First-principles data

Ra2ZnF6 (I4/mmm) by DFT (r2SCAN) => volume of the unit cell (18 atoms) 287.6 Å³, volume per atom 15.98 Å³